HSE06 gives monoclinic Sn2Ge3Se2TeS2 [Cm] a computed VBM–CBM gap of 0.63 eV. r²SCAN gives Ca2TiPt4Ga3 [P-4m2] an atomic volume of 18.7 Å³/atom. r²SCAN predicts that orthorhombic Au8Ga [Immm] has a rigidity modulus of 10.5 GPa, a tensile modulus of 30.6 GPa, a Poisson's ratio ν of 0.47, a density of 17.5 g/cm³, a bulk modulus of elasticity of 146 GPa and a universal anisotropy of 1.6. r²SCAN+rVV10 predicts that fcc gold(110) on top of cubic rubidium oxide (111) has a minimum atom–atom distance between film and substrate of 3.33 Å and an interfacial dipole of 3.38 eV.